- intermetallic Pd<sub>3</sub>PtSn (space group Pnma, orthorhombic): r²SCAN interband ε2 (3 eV) 11, interband ε2 (5 eV) 5.9